Y3NiIn2Ga3 in P-62m by DFT-r2SCAN → energy above hull (E_hull) 113 meV/atom, E_coh per atom 3.97 eV/atom, total density of states (TDOS) at E_F 0.38 per eV per atom, band-structure Sommerfeld coefficient γ_band 7.92 mJ/(mol K²), D_calc 6.66 g cm⁻³